Simulation summary

PBE predicts that Li2NiP2O7 (Imma) has a cell volume V (48 atoms) of 595.2 Å³. r2SCAN predicts that Ca3Zn2Si4 (C2/m) has a cell volume V (Z = 2) of 376.3 Å³. HSEsol gives PbSe$_{3}$SnZn (I4mm, No. 107) a cell volume V of 302.2 Å³, a number of formula units Z of 2 and a volume per atom of 25.18 Å³. PBE+D3 gives As$_{2}$HgK$_{2}$Zn (P$\bar{6}$m2, No. 187) a cell volume V of 173.0 Å³, a number of atoms in the cell of 6 and a volume per atom of 28.83 Å³. r²SCAN+D4 predicts that C$_{5}$Hf$_{4}$Ta$_{2}$ (R$\bar{3}$m, No. 166) has a cell volume V (hexagonal axes) of 422.1 Å³ and a number of atoms in the cell of 33. PBE gives ordered Sr$_{0.375}$Ca$_{0.625}$ (I4/mmm, No. 139) a cell volume V of 747.3 Å³ and a number of atoms in the cell of 16. LDA predicts that CsZn4P2As (P4/mmm) has a cell volume V (Z = 1) of 163.2 Å³ and a volume per atom of 20.40 Å³. SevenNet-l3i5 (machine-learned potential) predicts that Cl$_{5}$CsFTcTl (P4mm, No. 99) has a cell volume V (Z = 2) of 540.4 Å³ and a volume per atom of 30.02 Å³. PBEsol gives Cu$_{2}$O$_{8}$SSe (Amm2, No. 38) a cell volume V of 274.7 Å³, a number of formula units Z of 2 and a volume per atom of 11.45 Å³. PBE gives AlPt$_{2}$Sr$_{2}$ (Immm, No. 71) a cell volume V of 242.8 Å³ and a number of atoms in the cell of 10. PET-OMAD-S (machine-learned potential) gives CaSe$_{3}$ (Pc, No. 7) a cell volume V of 197.4 Å³ and a number of formula units Z of 2. PBEsol predicts that AsBiMnV (P3m1, No. 156) has a cell volume V of 72.16 Å³ and a number of atoms in the cell of 4. r2SCAN gives AlBNa$_{2}$O$_{4}$ (I$\bar{4}$, No. 82) a cell volume V (16 atoms) of 164.5 Å³ and a volume per atom of 10.28 Å³. r2SCAN gives pyrochlore Hf$_{2}$O$_{7}$Y$_{2}$ a cell volume V of 1144 Å³ and a number of formula units Z of 8. PET-MAD-S 1.6 (machine-learned potential) predicts that S$_{2}$SeTe$_{3}$Zn$_{6}$ (P31m, No. 157) has a cell volume V (12 atoms) of 293.9 Å³. SevenNet-0 (machine-learned potential) gives NbO$_{6}$Pb$_{2}$Zr (Fm$\bar{3}$m, No. 225) a cell volume V of 575.7 Å³ and a number of formula units Z of 4.